Formula, Space group, Method, Result
ErFeNiSi2, I-4m2, MACE-MPA-0 (machine-learned potential), volume of the unit cell 148.1 Å³; number of formula units Z 2; volume per atom 14.81 Å³
Ge1 Hf1 O8 Ti1 Zr1, I-4, PET-OMAD-S (machine-learned potential), volume of the conventional unit cell (24 atoms) 250.0 Å³